{"compound": "PbCaNa2Br6", "space_group": "R3", "method": "r2SCAN+rVV10", "calculated least direct gap [eV]": 4.35, "calculated band gap with spin-orbit coupling [eV]": 3.47}